Simulation summary

As7Fe12Zr2 in Pm, #6 by r2SCAN => resistivity times mean free path along worst axis 63.3 ×10⁻¹⁶ Ω m², spin polarisation of current -44 %
Pd2RhSb in P4/mmm, #123 by r2SCAN => resistivity times mean free path along worst axis 29.1 ×10⁻¹⁶ Ω m²
InMgNY2 in P4/mmm, #123 by r2SCAN => resistivity times mean free path along worst axis 209 ×10⁻¹⁶ Ω m²
CrFe2CoP2 in Pmc21 by r2SCAN => resistivity times mean free path along worst axis 106 ×10⁻¹⁶ Ω m²
Ni6Pt5Ru in Immm, #71 by r2SCAN => resistivity times mean free path along worst axis 9.30 ×10⁻¹⁶ Ω m², spin polarisation of current 42 %
BaSr2Mg2 in P4/mbm by r2SCAN => resistivity times mean free path along worst axis 27.0 ×10⁻¹⁶ Ω m²
BaRhPdSn2 in I-4m2 by r2SCAN => resistivity times mean free path along worst axis 25.4 ×10⁻¹⁶ Ω m²
As3Na3Pd in C2/m, #12 by r2SCAN => resistivity times mean free path along worst axis 47.2 ×10⁻¹⁶ Ω m²
Pd3TiZn in C2/c, #15 by r2SCAN => resistivity times mean free path along worst axis 25.4 ×10⁻¹⁶ Ω m²
Ga4IrPd3Y2 in P-4m2, #115 by r2SCAN => resistivity times mean free path along worst axis 18.7 ×10⁻¹⁶ Ω m²
NiRhGe2 in Pmn21 by r2SCAN => resistivity times mean free path along worst axis 31.4 ×10⁻¹⁶ Ω m²
Fe3Ge2In in P6/mmm, #191 by r2SCAN => resistivity times mean free path along worst axis 36.1 ×10⁻¹⁶ Ω m²
AuCa6Ir in P-31c, #163 by r2SCAN => resistivity times mean free path along worst axis 38.0 ×10⁻¹⁶ Ω m²
Ga2ScZr2 in P4/mbm, #127 by r2SCAN => resistivity times mean free path along worst axis 22.6 ×10⁻¹⁶ Ω m², spin polarisation of current 52 %
AlGaPd2Sr in P4/nmm, #129 by r2SCAN => resistivity times mean free path along worst axis 23.0 ×10⁻¹⁶ Ω m²
AlCa8Ga2 in Immm, #71 by r2SCAN => resistivity times mean free path along worst axis 82.2 ×10⁻¹⁶ Ω m², spin polarisation of current 13 %
As3Ni5Sc2 in Cmc2_1, #36 by r2SCAN => resistivity times mean free path along worst axis 38.4 ×10⁻¹⁶ Ω m²
HfSe in P-6m2, #187 by r2SCAN => resistivity times mean free path along worst axis 236 ×10⁻¹⁶ Ω m²
B2Co5GeZn2 in P4/mbm, #127 by r2SCAN => resistivity times mean free path along worst axis 38.6 ×10⁻¹⁶ Ω m²
NSc2Y in R-3m, #166 by r2SCAN => resistivity times mean free path along worst axis 46.5 ×10⁻¹⁶ Ω m²
Pd6GaBi in P4/mmm by r2SCAN => resistivity times mean free path along worst axis 42.0 ×10⁻¹⁶ Ω m²
GeNRu2Sr in Cmcm, #63 by r2SCAN => resistivity times mean free path along worst axis 18.6 ×10⁻¹⁶ Ω m²
AlCr2MnSe6 in R3, #146 by r2SCAN => resistivity times mean free path along worst axis 151 ×10⁻¹⁶ Ω m², spin polarisation of current 100 %
AgCaMg2 in P4/nmm, #129 by r2SCAN => resistivity times mean free path along worst axis 12.9 ×10⁻¹⁶ Ω m²